Calculated properties

Calculations on holes in La2SnS5 in Pbam, #55 with r2SCAN+SOC (remark: The undoped crystal's own electrons and holes change the coefficient by 10 μV/K or more up to 10¹⁸ per cm³ at 300 K, up to 10¹⁹ at 600 K and up to 10²⁰ at 900 K, and the second set's often at heavier doping and lower temperature too. Those values, of which some even have their sign reversed, hang on the gap, and on giving electrons and holes the same relaxation time. r2SCAN usually makes a gap too narrow. HSE06 gives these bands a gap of 0.60 eV) yield an absolute Seebeck coefficient S(T = 900 K) at doping level N = 1e+18 cm⁻³ of -69 uV/K, an absolute Seebeck coefficient S(T = 900 K) at doping level N = 1e+19 cm⁻³ of -12 uV/K, an absolute Seebeck coefficient S(T = 900 K) at doping level N = 1e+20 cm⁻³ of 233 uV/K and an absolute Seebeck coefficient S(T = 900 K) at doping level N = 1e+21 cm⁻³ of 118 uV/K.